First-principles data

Cs6Te2SeS (P3, No. 143), constrained to the Fr6Te2SeS lattice; PBEsol; min. optical phonon freq. at Γ (imag. as negative) 38.18 cm-1; mean electronic dielectric constant ε∞ 4.057; polarization-averaged long-wavelength refractive index 2.014; refractive index difference ne − no 0.039
Sc2InAl2N5 (R3m); HSE06; min. optical phonon freq. at Γ (imag. as negative) 109.0 cm-1
MgZrAuAg (F-43m, No. 216); PBEsol; min. optical phonon freq. at Γ (imag. as negative) 84.46 cm-1
Au7Si (Fm-3m, No. 225); MACE-MPA-0 (machine-learned potential); min. optical phonon freq. at Γ (imag. as negative) -87.53 cm-1
CaAg2GeSi (I4mm, No. 107); SevenNet-l3i5 (machine-learned potential); min. optical phonon freq. at Γ (imag. as negative) 67.43 cm-1
Ba2LaNbO6 (C2/m, No. 12), uniaxial strain ∥ [010]: -1%; r2SCAN+D3(BJ); min. optical phonon freq. at Γ (imag. as negative) 62.50 cm-1; mean electronic dielectric constant ε∞ 4.502; polarization-averaged long-wavelength refractive index 2.122
Ba3BeN2Se (P4/mmm, No. 123); HSE06; min. optical phonon freq. at Γ (imag. as negative) -124.0 cm-1
KLa2NbO6 (C2/m), -2% biaxial strain in the (001) plane; PBEsol; min. optical phonon freq. at Γ (imag. as negative) 98.76 cm-1
Ca4PCl5 (C2/m, No. 12), uniaxial strain ∥ [100]: +1%; r2SCAN; min. optical phonon freq. at Γ (imag. as negative) 59.42 cm-1; mean electronic dielectric constant ε∞ 3.297; polarization-averaged long-wavelength refractive index 1.816
GeSiC (P-3m1, No. 164); PET-OMat-S (machine-learned potential); min. optical phonon freq. at Γ (imag. as negative) 109.4 cm-1
sulphur dioxide (SO2) (P2_12_12_1, No. 19), at a pressure of 4 GPa; HSE06+D3(BJ); min. optical phonon freq. at Γ (imag. as negative) 80.82 cm-1
CsTiI3 (P6_3/mmc, No. 194); MACE-MPA-0 (machine-learned potential); min. optical phonon freq. at Γ (imag. as negative) -72.41 cm-1